First-principles data

Crystal; Symmetry; Case; Functional; Remark; Result; measured
Ba2InBiP; P21/m; -; r2SCAN+rVV10; -; "PDOS(E_F) of barium 5d orbitals per eV per atom of Ba 0.48; PDOS(E_F) of indium 5s orbitals per eV per atom of In 0.16; PDOS(E_F) of indium 5p orbitals per eV per atom of In 0.57; PDOS(E_F) of bismuth 6s orbitals per eV per atom of Bi 0.038; PDOS(E_F) of bismuth 6p orbitals per eV per atom of Bi 0.40; PDOS(E_F) of phosphorus 3p orbitals per eV per atom of P 0.25"; -
rhombohedral ScZr3Al8; R3m; -; r²SCAN; -; "PDOS(E_F) of scandium 3d orbitals per eV per atom of Sc 0.85; PDOS(E_F) of zirconium 4d orbitals per eV per atom of Zr 1.11; PDOS(E_F) of aluminum 3p orbitals per eV per atom of Al 0.052"; -
WNi; Cmcm; -; GGA-PBEsol; -; "minimum optical phonon frequency ω_min at the Γ point (imaginary modes negative) 82.85 cm⁻¹; electron-phonon coupling strength λ 0.380; electron mean free path λ (300 K) 5.923 nm"; -
cubic Tb4IrIn; F-43m; -; r²SCAN; -; "indium electric field gradient (V_zz) 10.8 ×10²¹ V/m²; quadrupole asymmetry parameter for indium 0.00; unsigned quadrupole coupling constant (QCC) of In 202 MHz; highest ν_NQR(In) 33.6 MHz"; -
rhombohedral InGa6P3As4; R3m; biaxial ε_∥ = +3%, (0001) plane; GGA-PBEsol; -; computed minimum vertical band gap 0.330 eV; -
amorphous Si12.4B11.4P9.7O66.4; -; -; r2SCAN+rVV10; a learned potential made the glass; "average B Born effective charge Z* 2.41 e; average O Born effective charge Z* -1.55 e; average P Born effective charge Z* 3.49 e; average Si Born effective charge Z* 3.34 e"; -
FeB-type MnB; Pnma; -; GGA-PBEsol; -; resistivity ρ at 300 K 25.0 uOhm cm; resistivity = 57 μΩ cm (293 K)
monoclinic Y5Ru2(0 0 1) surface; C2/c; terminated by Ru over Y; r²SCAN; -; surface relaxation Δz of the outer Ru atoms (relative to the slab center, outward positive) -0.28 Å; -
monoclinic PaCl5; C2/c; -; HSE; -; "computed minimum vertical gap between the valence and conduction bands 3.83 eV; computed band gap with SOC 3.61 eV; computed spin-orbit-corrected direct band-gap energy 3.61 eV"; -
hexagonal Al(IO3)3; P63; -; r²SCAN; -; "phonon contribution to the Helmholtz free energy (T = 50 K) 70 meV atom⁻¹; phonon contribution to the Helmholtz free energy (T = 100 K) 68 meV atom⁻¹; phonon contribution to the Helmholtz free energy (T = 200 K) 58 meV atom⁻¹; phonon contribution to the Helmholtz free energy (T = 298 K) 40 meV atom⁻¹; phonon contribution to the Helmholtz free energy (T = 600 K) -50 meV atom⁻¹; phonon contribution to the Helmholtz free energy (T = 1000 K) -223 meV atom⁻¹"; -
KLiSe; P4/nmm; -; r²SCAN; -; "phonon contribution to the Helmholtz free energy (T = 50 K) 32 meV atom⁻¹; phonon contribution to the Helmholtz free energy (T = 100 K) 28 meV atom⁻¹; phonon contribution to the Helmholtz free energy (T = 200 K) 8 meV atom⁻¹; phonon contribution to the Helmholtz free energy (T = 298 K) -22 meV atom⁻¹; phonon contribution to the Helmholtz free energy (T = 600 K) -157 meV atom⁻¹; phonon contribution to the Helmholtz free energy (T = 1000 K) -395 meV atom⁻¹"; -
TiAuZnAl; F-43m; -; GGA-PBEsol; -; "electronic density of states near the Fermi level (within about 0.2 eV) 0.928 states/eV per atom; mean Fermi velocity ⟨v_F⟩ 2.335 10⁵ m/s; Hill shear modulus 18.31 GPa; Hill-averaged Young's modulus 52.54 GPa; second-order elastic constant C11 136.9 GPa; second-order elastic constant C12 133.1 GPa"; -
Cs2Ca(CO3)2; R-3m; -; r²SCAN; -; "energy above the convex hull 0.0 meV atom⁻¹; E_coh 5.38 eV per atom; mass density 3.90 g/cm3"; -
tetragonal Cu2AlBSe4; I-4; ε = +3% along [001], all other strain components zero; PET-MAD-S 1.6 (machine-learned potential); -; minimum optical phonon frequency ω_min at the Γ point (imaginary modes negative) 70.68 cm⁻¹; -
orthorhombic V3WRu2; Cmmm; -; r²SCAN; -; average interband contribution to Im(ε) in the 800–2500 nm range 65; -
CaLu2Te4; R-3m; -; r2SCAN+rVV10; -; "modulus of elasticity in shear 19 GPa; modulus of elasticity 47 GPa"; -
Hf3Zr5N2; Ibam; -; r²SCAN; metallic, and in good metals electrons carry most of the heat; "B/G ratio 2.61; longitudinal acoustic velocity 4.65 km s⁻¹; sound velocity v_T (shear mode) 2.34 km s⁻¹; average sound velocity 2.63 km s⁻¹; Debye temperature θ_D 294 K; minimum lattice thermal conductivity 0.74 W/(m·K)"; -
rhombohedral BeCd3S2Te2; R3m; -; SG4; -; formation energy from the elements -0.42 eV per atom; -
tetragonal CaCrO4; I41/amd; hydrogen interstitial; r2SCAN with HSE06 band edges; -; "trap level E_t − E_v (0/+) 2.48 eV; trap depth E_c − E_t (0/+) 1.22 eV"; -
tetragonal Sr2Ir3ZnGa4; P-4m2; -; r²SCAN; -; "imaginary dielectric function ε_2 (interband only) at 3 eV 10; imaginary dielectric function ε_2 (interband only) at 5 eV 5.0"; -
rhombohedral Mg2InSbO6; R3; at a temperature of 300 K; r²SCAN; -; "phonon thermal conductivity 12 W/(m·K); κ_L (isotopically pure) 12 W/(m·K); lattice thermal conductivity κ_L for 100 nm grains 6.2 W/(m·K); lattice thermal diffusivity 4.2 mm²/s; volumetric specific heat at constant volume 2.75 MJ/(m³ K); mode-heat-capacity-weighted average anharmonic linewidth as a percentage of frequency 1.2"; -
Ca2PtAl4Ge2; I4/mmm; -; r²SCAN; -; "imaginary dielectric function ε_2 (interband only) at 3 eV 19; imaginary dielectric function ε_2 (interband only) at 5 eV 9.3"; -
tetragonal Li2MnSnSe4; I-4; biaxial ε_∥ = -1.5%, (110) plane; HSE; -; net magnetization 0.00 μB/atom; -
orthorhombic NaLiB4O7; Fdd2; -; r²SCAN; without LO-TO splitting; highest phonon wavenumber at q = 0 (without LO–TO splitting) 1504 cm⁻¹; -
NdV2O6(IO3); Pbcm; -; r²SCAN; -; "m_h* along b 2.7 m_0; m*_h,∥c 11 m_0; hole effective mass along the a axis 12 m_0"; -
tetragonal Ru2IrSi3(1 0 1) surface; P4/mmm; d_slab = 11.2 Å; HSE; -; electron work function 4.67 eV; -
monoclinic BiTeO4; Cc; -; r²SCAN; signs depend on the cell's orientation; "e11 coefficient 0.83 C/m2; e12 coefficient -0.02 C/m2; e13 coefficient -3.71 C/m2; e15 coefficient -0.88 C/m2; e24 coefficient 0.49 C/m2; e26 coefficient 0.06 C/m2"; -
Ti2NbBi; P4/mmm; (110) surface, ending in Ti2NbBi over Ti2NbBi; r²SCAN; -; half the trace of the surface stress tensor (tensile positive) 2.5 N/m; -
beta-Li3PO4; -; nitrogen incorporated on the oxygen sublattice (site 3 of 3), 1 out of 16; GW (G0W0@r2SCAN); doubtful; computed largest energy gap near the Fermi level 4.158 eV; undoped Li3PO4 (γ, Pnma): band gap = 8.0 eV (single crystal)
rhombohedral La2MgNi9; R3m; -; r²SCAN; -; D(E_F) 0.72 per eV per atom; -
triclinic Na2NbSe3; P-1; -; r²SCAN; -; "energy above the convex hull 33 meV atom⁻¹; E_coh 3.84 eV per atom; mass density 4.59 g/cm3"; -
Ruddlesden-Popper Ba2ZrS4(001)/cubic AlP(100); -; -; r2SCAN+rVV10 with HSE06 band edges; -; "ΔE_v (Ba2ZrS4 relative to AlP) -1.31 eV; ΔE_c (Ba2ZrS4 relative to AlP) -2.21 eV"; -